Calculated properties

We ran PET-MAD-S 1.6 (machine-learned potential) on trigonal HgCd5S5Se (P3m1) and found that its lowest q = 0 optical phonon frequency ν_opt (minus sign if imaginary) is 19.68 1/cm, its average κL at room temperature is 1.736 W m⁻¹ K⁻¹, its lattice contribution to the thermal conductivity normal to the c axis at room temperature is 2.188 W m⁻¹ K⁻¹, its lattice thermal conductivity parallel to c (300 K) is 0.832 W m⁻¹ K⁻¹ and its isotropic average of the lattice thermal conductivity tensor at room temperature in the absence of isotopic disorder is 1.784 W m⁻¹ K⁻¹.
We ran HSE12s on CaRhSn (P4/nmm) and found that its lowest q = 0 optical phonon frequency ν_opt (minus sign if imaginary) is 99.94 1/cm.
When rhombohedral AgBa2NaBr6 (R3) is calculated with DFT (PBEsol), the lowest q = 0 optical phonon frequency ν_opt (minus sign if imaginary) is 41.74 1/cm, the average electronic part of the relative permittivity is 3.485, the directionally averaged long-wavelength refractive index is 1.867 and the refractive index difference ne − no is -0.024.
We ran DFT (PBEsol) on tetragonal Lu2AsO2 (I4/mmm) and found that its lowest q = 0 optical phonon frequency ν_opt (minus sign if imaginary) is 62.73 1/cm.
When monoclinic ordered Cs1.5K0.5AgP (Pm) is calculated with PET-MAD-S 1.6+D3(BJ) (machine-learned potential), the lowest q = 0 optical phonon frequency ν_opt (minus sign if imaginary) is 50.80 1/cm.
When tetragonal AlGa2BN4 (P-42m) is calculated with DFT (PBEsol), the lowest q = 0 optical phonon frequency ν_opt (minus sign if imaginary) is 199.7 1/cm, the average electronic part of the relative permittivity is 5.543, the directionally averaged long-wavelength refractive index is 2.354 and the refractive index difference ne − no is 0.034.
We ran rVV10 on hexagonal ScHBr2 (P63/mmc) (in the LuHBr2 lattice) and found that its lowest q = 0 optical phonon frequency ν_opt (minus sign if imaginary) is 15.63 1/cm.
We ran PET-OMat-S (machine-learned potential) on MnIr2Ge (Fm-3m) and found that its lowest q = 0 optical phonon frequency ν_opt (minus sign if imaginary) is 105.0 1/cm.
When tetragonal Cu2AgAsTe4 (I-42m) is calculated with DFT (PBEsol), the lowest q = 0 optical phonon frequency ν_opt (minus sign if imaginary) is 37.09 1/cm.
When tetragonal ordered In0.5Al0.5P0.5Sb0.5 (P-4m2) is calculated with SG4, the lowest q = 0 optical phonon frequency ν_opt (minus sign if imaginary) is 44.93 1/cm.
When Sc2SeTe (R-3m) is calculated with DFT (PBEsol), the lowest q = 0 optical phonon frequency ν_opt (minus sign if imaginary) is 122.8 1/cm.
When trigonal AlGa4ScAs6 (P3m1) (in the ScGa4AlP6 lattice) is calculated with DFT (r2SCAN), the lowest q = 0 optical phonon frequency ν_opt (minus sign if imaginary) is -29.05 1/cm, the average electronic part of the relative permittivity is 9.940 and the directionally averaged long-wavelength refractive index is 3.153.